[r2SCAN] Ca2LaAu2 (P4/mbm): daylight through a 10 nm film = 38 %, width of hyperbolic range = 0.00 eV, mean interband ε2 from 800 to 2500 nm = 38
[r2SCAN] LaSc2O4 (Cmcm): daylight through a 10 nm film = 91 %, width of hyperbolic range = 0.37 eV, mean interband ε2 from 800 to 2500 nm = 8.4
[r2SCAN] Y4CO3 (P2/c): daylight through a 10 nm film = 88 %, width of hyperbolic range = 0.00 eV, mean interband ε2 from 800 to 2500 nm = 8.3
[r2SCAN+rVV10] Rb2ScSe3 (Cmcm): daylight through a 10 nm film = 92 %, width of hyperbolic range = 1.96 eV, mean interband ε2 from 800 to 2500 nm = 0.14
[r2SCAN] Sr4Au2O (I4/mmm): daylight through a 10 nm film = 66 %, width of hyperbolic range = 0.00 eV, mean interband ε2 from 800 to 2500 nm = 22